Simulation summary

- cubic ReTeS (F-43m): r2SCAN unit cell volume (48 atoms) 1041 Å³
- cubic Pt2ZrMg (Fm-3m): r2SCAN cell volume V 276.8 Å³, number of atoms in the cell 16, volume per atom 17.30 Å³
- Ba3SrMg2Si4O14 (Cm): PET-OMAD-S (machine-learned potential) volume of the unit cell 709.6 Å³, number of formula units Z 2
- Pt2SbAs (P3m1): r2SCAN unit cell volume 85.80 Å³, number of atoms in the cell 4
- monoclinic SnHf2Se6 (C2/m): r2SCAN+D3(BJ) cell volume 465.2 Å³, number of formula units Z 2
- orthorhombic PtK2S2 (Immm): HSE06 unit cell volume (10 atoms) 244.3 Å³
- zinc-blende cadmium(II) selenide (F-43m): HSE06 unit-cell volume (8 atoms) 232.3 Å³
- Mg5O4F2 (P-3m1): r2SCAN+rVV10 unit cell volume 107.1 Å³, number of atoms in the cell 11
- Y2Mn2Ga2B (C2/m): PBEsol unit cell volume (Z = 2) 227.4 Å³
- L12 Rh3Ti: LDA volume of the unit cell (Z = 1) 53.86 Å³, volume per atom 13.46 Å³
- cubic Co2Nb (Fd-3m): LDA unit cell volume (24 atoms) 285.9 Å³, volume per atom 11.91 Å³
- triclinic BiGe7O15F (P1): HSE06 cell volume V (Z = 1) 412.1 Å³
- orthorhombic ZnHf3P (Cmcm): GAM (remark: doubtful: it relaxed to a cell whose proportions differ from the given one's by over 8%) volume of the conventional unit cell 381.8 Å³, number of formula units Z 4
- cubic elemental selenium (Pm-3m): r2SCAN+D3(BJ)-ATM unit cell volume (1 atom) 22.03 Å³
- V5B4 (I4/mmm): r2SCAN volume of the unit cell 174.2 Å³, number of formula units Z 2, volume per atom 9.680 Å³
- 2H-AlAuO2 (P6_3/mmc): PBE cell volume V (8 atoms) 92.02 Å³
- orthorhombic V2HfSi6 (C222): r2SCAN unit cell volume 246.9 Å³, number of atoms in the cell 18
- MnFeGe2 (P4/mmm): PBEsol volume of the unit cell (Z = 1) 47.40 Å³, volume per atom 11.85 Å³
- purple gold (AuAl2): PBEsol unit cell volume (12 atoms) 219.5 Å³, volume per atom 18.29 Å³
- Ho2(SO4)3 (C2): r2SCAN+rVV10 unit cell volume (Z = 2) 435.2 Å³
- orthorhombic SnCu5 (Cmmm): PBEsol volume of the conventional unit cell (12 atoms) 156.1 Å³
- Hf8Al4CN3 (P-3m1): SevenNet-l3i5 (machine-learned potential) conventional cell volume 260.7 Å³, number of formula units Z 1
- orthorhombic Ti4Si3Ge (Pmmm): PET-OMat-S (machine-learned potential) unit-cell volume 240.8 Å³, number of formula units Z 2
- Y2C (R-3m): CHGNet 0.3.0 (machine-learned potential) unit cell volume (hexagonal axes, 9 atoms) 213.4 Å³